According to DFT (r2SCAN), CoNiBe2 (Pmc21) has a formation energy from the elements of -0.21 eV per atom.

At the hybrid DFT (HSE06) level, hexagonal ZnAu₂Al (P6₃/mmc, #194) shows a formation energy from the elements of -0.28 eV per atom.